Calculated properties

KNbO3 in Amm2, holes; HSE06 with spin–orbit coupling; maximum PF/τ at 300 K: 27 ×10¹⁰ W/(m K² s); maximum PF/τ at 600 K: 58 ×10¹⁰ W/(m K² s); maximum PF/τ at 900 K: 83 ×10¹⁰ W/(m K² s)
CsAuSe3 in C2/c, electrons; r²SCAN with spin–orbit coupling; maximum power factor divided by relaxation time at 300 K with a Seebeck coefficient magnitude of at least 100 μV/K: 2.9 ×10¹⁰ W/(m K² s)
1:2 ordered perovskite Ba₃O₉Ta₂Zn, electrons as charge carriers; r²SCAN with spin–orbit coupling; maximum power factor divided by relaxation time at 300 K with a Seebeck coefficient magnitude of at least 100 μV/K: 5.3 ×10¹⁰ W/(m K² s)
CuSScSe in C2/m, No. 12, electrons as charge carriers; r²SCAN with spin–orbit coupling (remark: The undoped crystal's own electrons and holes change the coefficient by 10 μV/K or more up to 10¹⁸ per cm³ at 900 K, and the second set's often at heavier doping and lower temperature too. Those values hang on the gap, and on giving electrons and holes the same relaxation time. r2SCAN usually makes a gap too narrow. HSE06 gives these bands a gap of 1.63 eV); maximum PF/τ at 300 K: 13 ×10¹⁰ W/(m K² s); maximum PF/τ at 600 K: 32 ×10¹⁰ W/(m K² s); maximum PF/τ at 900 K: 57 ×10¹⁰ W/(m K² s)
thortveitite-type Ge₂O₇Sc₂, p-type transport; HSE06 with spin–orbit coupling (remark: The holes are so heavy that they may hop rather than move in bands, which the calculation assumes); maximum PF/τ at 300 K: 17 ×10¹⁰ W/(m K² s); maximum PF/τ at 600 K: 20 ×10¹⁰ W/(m K² s); maximum PF/τ at 900 K: 22 ×10¹⁰ W/(m K² s)
Sr2Bi2O2Te3 in C2/m, holes; r²SCAN with spin–orbit coupling (remark: The undoped crystal's own electrons and holes change the coefficient by 10 μV/K or more up to 10¹⁹ per cm³ at 900 K, and the second set's often at heavier doping and lower temperature too. Those values hang on the gap, and on giving electrons and holes the same relaxation time. r2SCAN usually makes a gap too narrow. HSE06 gives these bands a gap of 0.84 eV); maximum power factor divided by relaxation time at 300 K with a Seebeck coefficient magnitude of at least 100 μV/K: 9.2 ×10¹⁰ W/(m K² s)
P₄RuSi₄ in P1, No. 1, electrons as charge carriers; r²SCAN with spin–orbit coupling; maximum PF/τ at 300 K: 14 ×10¹⁰ W/(m K² s); maximum PF/τ at 600 K: 40 ×10¹⁰ W/(m K² s); maximum PF/τ at 900 K: 66 ×10¹⁰ W/(m K² s)
Al₁₂CaO₂₇Si₄ in P-3, No. 147, electrons as charge carriers; HSE06 with spin–orbit coupling; maximum PF/τ at 300 K: 2.7 ×10¹⁰ W/(m K² s); maximum PF/τ at 600 K: 8.3 ×10¹⁰ W/(m K² s); maximum PF/τ at 900 K: 15 ×10¹⁰ W/(m K² s)
InGaAs2 in I-42d, holes; HSE06 with spin–orbit coupling; maximum power factor divided by relaxation time at 300 K with a Seebeck coefficient magnitude of at least 100 μV/K: 5.5 ×10¹⁰ W/(m K² s); maximum power factor divided by relaxation time at 600 K with a Seebeck coefficient magnitude of at least 100 μV/K: 24 ×10¹⁰ W/(m K² s)
K₂LiO₄V in C2/m, No. 12, electrons as charge carriers; HSE06 with spin–orbit coupling (remark: The electrons are so heavy that they may hop rather than move in bands, which the calculation assumes); maximum PF/τ at 300 K: 7.9 ×10¹⁰ W/(m K² s); maximum PF/τ at 600 K: 8.2 ×10¹⁰ W/(m K² s); maximum PF/τ at 900 K: 7.2 ×10¹⁰ W/(m K² s)
CdZnGe2As4 in I-4, holes; r²SCAN with spin–orbit coupling (remark: The undoped crystal's own electrons and holes change the coefficient by 10 μV/K or more up to 10¹⁹ per cm³ at 600 K and up to 10¹⁹ at 900 K, and the second set's often at heavier doping and lower temperature too. Those values, of which some even have their sign reversed, hang on the gap, and on giving electrons and holes the same relaxation time. r2SCAN usually makes a gap too narrow. HSE06 gives these bands a gap of 0.69 eV); maximum PF/τ at 300 K: 8.9 ×10¹⁰ W/(m K² s); maximum PF/τ at 600 K: 31 ×10¹⁰ W/(m K² s); maximum PF/τ at 900 K: 58 ×10¹⁰ W/(m K² s)
CaNbO2N in Pmc21, electrons; HSE06 with spin–orbit coupling; maximum PF/τ at 300 K: 19 ×10¹⁰ W/(m K² s); maximum PF/τ at 600 K: 44 ×10¹⁰ W/(m K² s); maximum PF/τ at 900 K: 63 ×10¹⁰ W/(m K² s)
calcium-ferrite-type CaGa₂O₄ in Pnma, No. 62, electrons as charge carriers; r²SCAN with spin–orbit coupling; maximum PF/τ at 300 K: 2.4 ×10¹⁰ W/(m K² s); maximum PF/τ at 600 K: 6.5 ×10¹⁰ W/(m K² s); maximum PF/τ at 900 K: 12 ×10¹⁰ W/(m K² s)
high-temperature hexagonal Al₂BaO₄, p-type transport; HSE06 with spin–orbit coupling; maximum PF/τ at 300 K: 25 ×10¹⁰ W/(m K² s); maximum PF/τ at 600 K: 29 ×10¹⁰ W/(m K² s)
Ca3MoO6 in R-3, electrons; HSE06 with spin–orbit coupling; maximum PF/τ at 300 K: 12 ×10¹⁰ W/(m K² s); maximum PF/τ at 600 K: 14 ×10¹⁰ W/(m K² s); maximum PF/τ at 900 K: 14 ×10¹⁰ W/(m K² s)
GaO₄Sb in Cmmm, No. 65, p-type transport; r²SCAN with spin–orbit coupling; maximum PF/τ at 300 K: 4.9 ×10¹⁰ W/(m K² s); maximum PF/τ at 600 K: 14 ×10¹⁰ W/(m K² s); maximum PF/τ at 900 K: 25 ×10¹⁰ W/(m K² s)
As₄Pd₄Zr₃ in Pm, No. 6, electrons as charge carriers; HSE06 with spin–orbit coupling; maximum PF/τ at 300 K: 0.51 ×10¹⁰ W/(m K² s); maximum PF/τ at 600 K: 1.8 ×10¹⁰ W/(m K² s); maximum PF/τ at 900 K: 2.7 ×10¹⁰ W/(m K² s)
CsNdS₂ in R-3m, No. 166, p-type transport; r²SCAN with spin–orbit coupling; maximum power factor divided by relaxation time at 300 K with a Seebeck coefficient magnitude of at least 100 μV/K: 11 ×10¹⁰ W/(m K² s)
CdO₆V₂ in C2/m, No. 12, electrons as charge carriers; HSE06 with spin–orbit coupling; maximum PF/τ at 300 K: 13 ×10¹⁰ W/(m K² s); maximum PF/τ at 600 K: 23 ×10¹⁰ W/(m K² s); maximum PF/τ at 900 K: 29 ×10¹⁰ W/(m K² s)
langasite-type Ga₅HfLa₃O₁₄, p-type transport; r²SCAN with spin–orbit coupling; maximum PF/τ at 300 K: 15 ×10¹⁰ W/(m K² s); maximum PF/τ at 600 K: 16 ×10¹⁰ W/(m K² s); maximum PF/τ at 900 K: 15 ×10¹⁰ W/(m K² s)
Br₂MoO₂ in Cc, No. 9, electrons as charge carriers; r²SCAN with spin–orbit coupling; maximum PF/τ at 300 K: 8.7 ×10¹⁰ W/(m K² s); maximum PF/τ at 600 K: 18 ×10¹⁰ W/(m K² s); maximum PF/τ at 900 K: 35 ×10¹⁰ W/(m K² s)
chalcopyrite P₂SiZn, electrons as charge carriers; r²SCAN with spin–orbit coupling; maximum PF/τ at 300 K: 12 ×10¹⁰ W/(m K² s); maximum PF/τ at 600 K: 34 ×10¹⁰ W/(m K² s); maximum PF/τ at 900 K: 62 ×10¹⁰ W/(m K² s)
CdS₄Zn₃ in P-43m, No. 215, p-type transport; HSE06 with spin–orbit coupling; maximum PF/τ at 300 K: 17 ×10¹⁰ W/(m K² s); maximum PF/τ at 600 K: 49 ×10¹⁰ W/(m K² s); maximum PF/τ at 900 K: 87 ×10¹⁰ W/(m K² s)
Ba₂O₈Ti₃ in C2/m, No. 12, electrons as charge carriers; HSE06 with spin–orbit coupling; maximum PF/τ at 300 K: 16 ×10¹⁰ W/(m K² s); maximum PF/τ at 600 K: 26 ×10¹⁰ W/(m K² s); maximum PF/τ at 900 K: 31 ×10¹⁰ W/(m K² s)